Computed values

With r2SCAN, we obtain for Sr2YSbO6 (P21/c) a hole band mass in a direction inclined at 16° to [001] of 7.0 mₑ, a hole effective mass at 16° from the a* axis of 8.1 mₑ and an effective mass of holes in the b direction of 8.2 mₑ.
Calculations on Cu2MnSiSe4 (I-42m, No. 121) with r2SCAN yield an effective hole mass parallel to the ab plane of 1.4 mₑ and a hole effective mass along the c axis of 1.5 mₑ.
With r2SCAN+rVV10, we obtain for C10H13ClN4O5S2 (P-1, No. 2) a hole effective mass along a direction 16° from [1−10] of 13 mₑ and a hole effective mass along a direction 8° from [111] of 43 mₑ.
With r2SCAN+rVV10, we obtain for K2ThBr8 (C2/m, No. 12) an effective mass of holes in the b direction of 0.78 mₑ, a hole band mass in a direction inclined at 10° to [001] of 3.6 mₑ and a hole effective mass at 10° from the a* axis of 14 mₑ.
With r2SCAN+rVV10, we obtain for C12H14BrNO2 (P21, No. 4) an effective mass of holes in the b direction of 6.4 mₑ and a mh* (∥ a) of 14 mₑ.
With r2SCAN+U, we obtain for FrNiNbO2F4 (C2) a hole effective mass along the c axis of 3.3 mₑ.
With r2SCAN+rVV10, we obtain for C8H12ClN3O3S (P21, No. 4) a hole effective mass along a direction 2° from [101] of 4.6 mₑ, an effective mass of holes in the b direction of 19 mₑ and a hole effective mass along a direction 7° from [10−1] of 42 mₑ.
With r2SCAN+rVV10, we obtain for C11H21AlO6 (P-1, No. 2) a mh at 4° to [100] of 4.0 mₑ and an effective mass of holes at 14° to the ac-plane normal of 38 mₑ.